* GaVO₄ (No. 2): r2SCAN+U (remark: without LO-TO splitting) highest Γ-point phonon frequency 1036 cm⁻¹
* NaLi₂P (No. 160): DFT (PBEsol) (remark: doubtful; without LO-TO splitting) highest Γ-point phonon frequency 474 cm⁻¹
* L12 VPt₃, +3% uniaxial strain along [001]: GAM (remark: without LO-TO splitting) highest Γ-point phonon frequency 206 cm⁻¹
* HfCoZn (No. 63): SevenNet-l3i5 (machine-learned potential) (remark: without LO-TO splitting) highest Γ-point phonon frequency 251 cm⁻¹
* YPdHgGe2 (I-4m2), on the lattice of YPdZnGe2: DFT (PBEsol) (remark: without LO-TO splitting) highest Γ-point phonon frequency 337 cm⁻¹
* Zn4Ag4Bi3Sb (I4mm): r2SCAN meta-GGA (remark: doubtful: it relaxed to a cell whose proportions differ from the given one's by over 8%; without LO-TO splitting) highest Γ-point phonon frequency 145 cm⁻¹
* Mg₂AlSi (No. 38): DFT (PBEsol) (remark: without LO-TO splitting) highest Γ-point phonon frequency 380 cm⁻¹
* LaAgTi₂O₆ (No. 155): r2SCANh (remark: without LO-TO splitting) highest Γ-point phonon frequency 834 cm⁻¹
* NaTbS₂ (No. 166): r2SCAN meta-GGA (remark: without LO-TO splitting) highest Γ-point phonon frequency 278 cm⁻¹
* Pb₃V₂O₈ (No. 166): r2SCAN meta-GGA (remark: has imaginary modes; without LO-TO splitting) highest Γ-point phonon frequency 875 cm⁻¹
* Sn₃SeTe₂ (No. 164): DFT (PBEsol) (remark: without LO-TO splitting) highest Γ-point phonon frequency 142 cm⁻¹
* MgCdGa₄O₈ (No. 216): PET-MAD-S 1.6 (machine-learned potential) (remark: without LO-TO splitting) highest Γ-point phonon frequency 747 cm⁻¹
* ZrPtSSe₃ (No. 156): rVV10 (remark: without LO-TO splitting) highest Γ-point phonon frequency 293 cm⁻¹
* RbY₂TlS₄ (No. 187): PET-OMAD-S (machine-learned potential) (remark: without LO-TO splitting) highest Γ-point phonon frequency 308 cm⁻¹
* Sr₂PtAl (No. 160), +1% uniaxial strain along [11-20]: DFT (PBEsol) (remark: without LO-TO splitting) highest Γ-point phonon frequency 303 cm⁻¹
* Hf₂PtSi₂ (No. 71): HSE06 hybrid DFT (remark: without LO-TO splitting) highest Γ-point phonon frequency 475 cm⁻¹